Computed values

Task: estimate the r²SCAN+U+rVV10 result for jokokuite (MnSO₄·5H₂O).
Answer: magnetic moment 5.00 μB/formula unit

Q: What does r²SCAN+U give for Yb2CuGe4O12 (space group P-1)?
A: The net magnetic moment is 0.00 μB per formula unit.

Q: What does r2SCAN meta-GGA give for Ac₂AsSe (space group P4/mmm, tetragonal)?
A: The net magnetisation per formula unit is 0.00 μ_B.

Task: estimate the optB86b-vdW result for SnGeF4 (space group P21).
Answer: total magnetic moment per formula unit 0.00 μB

Task: estimate the optB86b-vdW result for ZrSiS₄ (space group I4̄2m, tetragonal).
Answer: magnetic moment per formula unit 0.00 μB

Q: What does r²SCAN+rVV10 give for KCo2Hg9 (space group P6/mmm) (remark: another spin order may be lower)?
A: The magnetic moment is 3.61 μB per formula unit.

Task: estimate the HISS result for the cesium gold manganese bromide Cs₂AuMnBr₆ (space group I4/mmm, tetragonal).
Answer: magnetic moment 4.0 μB per formula unit

Q: What does r2SCAN meta-GGA give for intermetallic Dy₅Lu₃Ru₂Sn₂ (space group F4̄3m, cubic) (remark: 4f moments left out)?
A: The magnetic moment is 0.00 μB/formula unit.

Task: estimate the r2SCAN meta-GGA result for Zn₂Sn₂SbP₃ (space group P222₁, orthorhombic).
Answer: net moment per formula unit 0.00 μB

Q: What does r²SCAN+rVV10 give for RaAg2Hg2S4 (space group I4/mcm)?
A: The net magnetisation per formula unit is 0.00 μ_B.

Q: What does r²SCAN+rVV10 give for the manganese nickel germanide Mn₂Ni₃Ge (space group P6₃/mmc, hexagonal)?
A: The net moment per formula unit is 0.00 μB.

Q: What does r2SCAN meta-GGA give for intermetallic Rh₄PbBi (space group P6̄m2, hexagonal)?
A: The total magnetic moment is 0.00 μB per formula unit.

Task: estimate the r²SCAN+rVV10 result for HgZn3Se4 (space group Pmn21).
Answer: total magnetic moment 0.00 μB per formula unit

Q: What does HSE06 hybrid DFT give for ZrGe2O6 (space group C2/m)?
A: The total magnetic moment is 0.00 μB per formula unit.

Q: What does GGA-PBE give for the calcium nickel antimonide Ca₅Ni₂Sb₆ (space group Pbam, orthorhombic)?
A: The net magnetisation per formula unit is 0.00 μ_B.

Task: estimate the r2SCAN meta-GGA result for the strontium cobalt ruthenium oxide SrCoRuO₅ (space group C2/c, monoclinic).
Answer: net moment per formula unit 1.00 μB

Q: What does HSE06 hybrid DFT give for intermetallic Pd₄Ni₄Pt (space group I4/mmm, tetragonal)?
A: The magnetic moment is 5.49 μB/formula unit.

Task: estimate the HSE06 hybrid DFT result for BaMg2In6O12 (space group P-6).
Answer: net magnetic moment 0.00 μB per formula unit

Task: estimate the r2SCAN meta-GGA result for Pd5C3Bi (space group Cm).
Answer: total magnetic moment 0.00 μB per formula unit

Q: What does HSEsol give for the bismuth gallium aluminum oxide Bi₂Ga₂Al₂O₉ (space group Pbam, orthorhombic)?
A: The total magnetic moment is 0.00 μB per formula unit.

Task: estimate the optB88-vdW result for rutile MoO₂.
Answer: net moment 1.94 μB/formula unit

Q: What does SCAN give for the cesium sodium manganese hydride CsNaMnH₆ (space group F4̄3m, cubic) (remark: another spin order may be lower)?
A: The net moment per formula unit is 3.00 μB.

Task: estimate the r²SCAN+rVV10 result for Zn2Sn2SbAs3 (space group C2).
Answer: magnetic moment per formula unit 0.00 μB

Q: What does r²SCAN+rVV10 give for Sn(NH₂)₂ (space group Cmc2₁, orthorhombic)?
A: The magnetic moment per formula unit is 0.00 μB.

Q: What does r2SCAN meta-GGA give for Mg3Pd2Bi (space group P4/mmm)?
A: The total magnetic moment is 0.00 μB per formula unit.

Q: What does r2SCAN meta-GGA give for the barium copper indium fluoride BaCuInF₇ (space group C2/c, monoclinic) (remark: the magnetic order is undecided)?
A: The total spin moment per formula unit is 1.0 μB.

Task: estimate the r²SCAN+U+rVV10 result for C₁₄H₂₆CoO₂₀S₂ (space group P1̄, triclinic).
Answer: magnetic moment 3.00 μB/formula unit

Task: estimate the r²SCAN+rVV10 result for the sodium thallium selenide NaTl₃Se₄ (space group P4/mcc, tetragonal).
Answer: net magnetic moment 0.00 μB/formula unit

Q: What does r²SCAN+U give for CoVO3(PO4) (space group P21)?
A: The magnetic moment is 0.00 μB per formula unit.

Q: What does r2SCAN meta-GGA give for Cu₂PdGeO₄ (space group C2/m, monoclinic)?
A: The net moment per formula unit is 0.00 μB.

Task: estimate the r²SCAN+rVV10 result for the potassium barium indium bromide KBaInBr₄ (space group I2₁2₁2₁, orthorhombic).
Answer: magnetic moment 0.00 μB/formula unit

Q: What does r²SCAN+rVV10 give for Si3S4 (space group P6222)?
A: The magnetic moment is 0.00 μB/formula unit.